First-principles data

[r2SCAN meta-GGA] Ir2BaB2 (I4/mmm, no. 139): field gradient Vzz (Ba) = -20.3 ×10²¹ V/m², field gradient's asymmetry (Ba) = 0.00, quadrupole coupling size (Ba) = 116 MHz, highest NQR line (Ba) = 57.8 MHz, field gradient Vzz (B) = 1.28 ×10²¹ V/m², field gradient's asymmetry (B) = 0.00
[r2SCAN meta-GGA] In3Pt2Gd3 (P-62m, no. 189): formation energy = -0.95 eV per atom
[r2SCAN+rVV10] UTe2Br2 (C2/m, no. 12): hole mass (at 2° from [101]) = 0.77 m_e, hole mass (along [10−1]) = 1.1 m_e, hole mass (along b) = 22 m_e
[r2SCAN meta-GGA] Pb3GeO5 (P2_1, no. 4): magnetic moment = 0.00 μB per atom
[r2SCAN meta-GGA] Ni12Y2As7 (P-6, no. 174): formation energy = -0.55 eV per atom
[r2SCAN+SOC] GaVNb6 (Pm-3, no. 200): orbital moments (spins along a, V) = -0.039 μB
[r2SCAN+rVV10, against HSE06's band edges] Zn3HgSe4 (Pmn2_1, no. 31), Cu-for-Zn substitution: defect's acceptor level, above the valence-band top = 0.78 eV, defect's deepest level, from the nearer band edge = 0.78 eV
[r2SCAN+U] CrGaTeO6 (P4_2nm, no. 102): bulk modulus = 218 GPa
[HSE06 hybrid DFT] HgCs2Po2 (C2/m, no. 12): theoretical smallest direct gap = 1.789 eV
[r2SCAN+rVV10] La2Cs3Br9 (R-3c, no. 167): mean Bader charge (Cs) = 0.87 e, mean Bader charge (La) = 1.98 e, mean Bader charge (Br) = -0.73 e
[r2SCAN meta-GGA] Mg2Cd3Te5 (R3m), -3% biaxial strain in the (10-10) plane: energy relative to the unstrained cell = 11.68 meV/atom, mean in-plane stress, positive in tension = -1.805 GPa
[r2SCAN with HSE06 band edges] NbCuS3 (Pnma, no. 62), vanadium-for-Nb substitution: transition level above valence band (0/-1) = 0.73 eV, transition level below conduction band (0/-1) = 0.28 eV